First-principles data

[DFT-r2SCAN] SrCa2Be6Al3P9 [P63]: volume of the conventional unit cell (Z = 2) = 742.6 Å³
[PBE0] InNbO4 (indium niobium oxide) [P2/c]: volume of the conventional unit cell = 144.1 Å³, number of atoms in the cell = 12
[vdW-DF3-opt2] Nb-Mo-W compound NbMo2W [Ama2]: volume of the conventional unit cell (16 atoms) = 262.0 Å³
[DFT-r2SCAN] TaGeSi [I4mm]: volume of the conventional unit cell = 91.78 Å³, number of formula units Z = 2